Calculated properties

Calculations on tetragonal CaMgO6Sn2 (P4/mmm, no. 123) with r2SCAN meta-GGA yield a unit cell volume (Z = 1) of 128.0 Å³ and a volume per atom of 12.80 Å³.

Calculations on trigonal Cu2RaSnTe4 (P3121, no. 152) with r²SCAN+rVV10 yield a unit cell volume (24 atoms) of 783.4 Å³.